## Fe$_5$Sn$_7$ in I4mm, #107
MACE-MPA-0 (machine-learned potential) results
remark: without LO-TO splitting
highest-frequency Γ mode without LO–TO splitting: 214 1/cm